DFT results

Sn2HgBi2 (P-1) / LDA / volume of the unit cell (5 atoms) 138.1 Å³